{"formula": "Ti9SnO20", "sg": "C2/m", "case": "holes", "xc": "r2SCAN + SOC", "Seebeck coefficient at 900 K (doping 1e+18 per cm³) [μV/K]": 710, "Seebeck coefficient at 900 K (doping 1e+19 per cm³) [μV/K]": 512, "Seebeck coefficient at 900 K (doping 1e+20 per cm³) [μV/K]": 315, "Seebeck coefficient at 900 K (doping 1e+21 per cm³) [μV/K]": 128}
{"formula": "Ba4PtZn3", "sg": "Pmm2", "xc": "r2SCAN, harmonic", "top of the phonon spectrum by r2SCAN [cm⁻¹]": 150, "lowest phonon among the waves that double the cell (negative if imaginary) by r2SCAN [cm⁻¹]": 15, "ratio of the lowest phonon gap's upper edge to its lower (1 if there is no gap) by r2SCAN": 1, "root-mean-square displacement of Zn along one axis at 0 K by r2SCAN [Å]": 0.0558, "mean frequency of Zn's vibrations by r2SCAN [cm⁻¹]": 101, "mean force constant of Zn by r2SCAN [N/m]": 43}
{"formula": "LaNi", "sg": "Cmcm", "xc": "DFT-PBE", "energy of formation [eV per atom]": -0.33, "experiment": "formation enthalpy -49.6 kJ/mol (298 K, high temperature calorimetry)"}
{"formula": "wolframite-type iron tungstate", "xc": "vdW-DF2", "energy of formation [eV per atom]": -2.13, "experiment": "formation enthalpy -276 kcal/mol (298 K)"}
{"formula": "FeInCrF6", "sg": "C2", "xc": "r2SCAN+U", "energy of formation [eV per atom]": -2.58}
{"formula": "NbMoCN", "sg": "P-6m2", "case": "4/4 superlattice", "xc": "PBEsol+DMFT", "theoretical band gap [eV]": 0.00}
{"formula": "Be/CdSe(0001) contact", "xc": "r2SCAN with HSE06 band edges", "remark": "this method failed a lab check: a barrier's change between two contacts on one III–V crystal; this method failed a lab check: a barrier's change between two nitrides or other such compounds on Si or Ge", "electron barrier [eV]": -0.204, "hole barrier [eV]": 1.62}
{"formula": "eta-carbide Mo4Ni2C", "xc": "DFT-r2SCAN", "colour CIELAB (L*)": 82, "colour CIELAB (a*)": 1, "colour CIELAB (b*)": 2, "colour CIELAB (C*)": 3}
{"formula": "sodium hexafluorotitanate (Na2TiF6)", "sg": "R3", "xc": "DFT-r2SCAN", "energy of formation [eV per atom]": -3.44}
{"formula": "Nb5Mo4Ni", "sg": "P4/mmm", "xc": "DFT-r2SCAN", "states at the Fermi level per eV per atom of its element (Nb 4d)": 0.62, "states at the Fermi level per eV per atom of its element (Mo 4d)": 0.61, "states at the Fermi level per eV per atom of its element (Ni 3d)": 0.81}
{"formula": "spinel CuRh2Se4", "case": "under biaxial strain of -2.25% in the (100) plane", "xc": "WC", "density of states within about 0.4 eV of the Fermi level [states/eV per atom]": 0.444}
{"formula": "lanthanum ditelluride (LaTe2)", "sg": "Pma2", "xc": "r2SCAN+rVV10, for the best-conducting or the mean polarisation", "photon energy at which transitions between bands give an ε2 of 1 for the best-conducting or the mean polarisation [eV]": 0.48}
{"formula": "BaSrTe2", "sg": "R-3m", "case": "conduction-band electrons", "xc": "r2SCAN + SOC", "Seebeck coefficient at 600 K (doping 1e+18 per cm³) [μV/K]": -577, "Seebeck coefficient at 600 K (doping 1e+19 per cm³) [μV/K]": -379, "Seebeck coefficient at 600 K (doping 1e+20 per cm³) [μV/K]": -191, "Seebeck coefficient at 600 K (doping 1e+21 per cm³) [μV/K]": -59}
{"formula": "strontium disulfide (SrS2)", "sg": "I4/mcm", "case": "at T = 600 K", "xc": "DFT-r2SCAN", "frequency below which heat is carried (50%) [cm-1]": 69, "frequency below which heat is carried (90%) [cm-1]": 140}
{"formula": "Ag2PO4", "sg": "I4/mmm", "xc": "DFT-HSE06", "sizes of the largest moments within atomic spheres (Ag) [μB]": 0.24, "sizes of the largest moments within atomic spheres (O) [μB]": 0.12}
{"formula": "Ca3Cu4Ge4", "sg": "Immm", "xc": "DFT-r2SCAN", "plasma frequency [eV]": 4.44, "rms Fermi velocity [×10⁵ m/s]": 6.19, "resistivity times mean free path [×10⁻¹⁶ Ω m²]": 16.0, "lowest plasma frequency [eV]": 3.85, "highest plasma frequency [eV]": 4.90, "resistivity times mean free path along best axis [×10⁻¹⁶ Ω m²]": 13.4}